Simulation summary

Formula  Space group  Functional  Net magnetic moment [μB/formula unit]
TiLa2N3  No. 71  r2SCAN meta-GGA  0.00
CuTi2Hf  No. 123  r2SCAN meta-GGA  0.00